[r2SCAN] Co2Pt [Cmcm]: net moment per formula unit = 4.20 μB
[r2SCAN] CsBF4 [F-43m]: net moment per formula unit = 0.00 μB
[PBE+U] GdAuCu4Zn [Pnma]: magnetic moment = 0.00 μB/formula unit
[PW91] Fe4STe3 [P4mm] (remark: other calculations of this phase find no net moment): magnetic moment = 4.48 μB per formula unit
[r2SCAN] Li2Ta4O11 [R-3c]: total spin moment = 0.00 μB/formula unit
[r2SCAN] LiAgPuF6 [P-31c]: net moment per formula unit = 4.00 μB
[r2SCAN] BaAuGe [P6_3/mmc] (remark: the magnetic order is undecided): total magnetic moment = 0.15 μB per formula unit
[r2SCAN] K2MnCl6 [Fm-3m]: total spin moment = 0.00 μB per formula unit
[r²SCAN+rVV10] Ge4AsPS4 [C2/m]: total spin moment per formula unit = 0.00 μB
[r²SCAN+U+rVV10] Mn3Sb5O9I3 [P-1]: total magnetic moment = 0.00 μB per formula unit
[r2SCAN] Na3RhSi [P-6m2]: total magnetic moment per formula unit = 0.00 Bohr magnetons
[LDA] EuAl2Si2 [P-3m1]: total magnetic moment per formula unit = 6.85 Bohr magnetons
[r²SCAN+U] BeVO2 [P3m1]: total spin moment = 0.00 μB/formula unit
[r²SCAN+rVV10] Bi13O20 [R3]: total moment μ_tot = 0.00 μB per formula unit
[HSE06] YCrO3 [Pnma] (remark: not the ground state): magnetic moment per formula unit = 3.0 μB
[r2SCAN] LaGeAsO6 [P312]: total magnetic moment = 0.00 μB per formula unit
[r²SCAN+rVV10] GdIr2 [Fd-3m]: total magnetic moment = 7.1 μB/formula unit
[LDA] TiAl [P-6m2] (remark: doubtful): total magnetic moment per formula unit = 0.00 μB
[r²SCAN+rVV10] NaGdAg8Cd2Sn4Se8S8 [C2] (remark: the magnetic order is undecided): magnetic moment = 7.00 μB/formula unit
[HSEsol] Mg2ZnP2 [Cm]: magnetic moment = 0.00 μB per formula unit
[r2SCAN] TlCuO2 [R-3m]: magnetic moment per formula unit = 0.00 μB
[r2SCAN] La4Al3I6 [P-31m]: magnetic moment = 0.76 μB/formula unit
[PBE] ZrFe3B2 [P6/mmm]: magnetic moment = 2.67 μB/formula unit
[r2SCAN] MgPd2Si [Cmcm]: magnetic moment per formula unit = 0.00 μB